Computed values

r2SCAN+D3(BJ) gives As1 Cu1 In2 S2 in I-4m2 a conventional cell volume (Z = 2) of 278.2 Å³.
r²SCAN gives Ga1 O1 Sb1 Sr1 in P6_3mc a conventional cell volume (Z = 2) of 189.9 Å³.
r²SCAN gives Hf2 Ru3 V1 in P-3m1 a conventional cell volume of 94.74 Å³ and a number of formula units Z of 1.
PET-OMat-S (machine-learned potential) predicts that S2 Se3 Sn5 in R-3m has a conventional cell volume (hexagonal axes) of 799.1 Å³, a number of formula units Z of 3 and a volume per atom of 26.64 Å³.
TPSS gives fcc Au a conventional cell volume (4 atoms) of 69.83 Å³.
SevenNet-l3i5 (machine-learned potential) gives MgZnIn4O8 in F-43m a conventional cell volume of 743.9 Å³ and a number of atoms in the cell of 56.
r²SCAN gives Al1 B6 Li4 in P-6m2 a conventional cell volume of 120.4 Å³ and a number of atoms in the cell of 11.
GGA-PBEsol gives Co1 Si1 Ti1 in P-62m a conventional cell volume (Z = 3) of 113.1 Å³.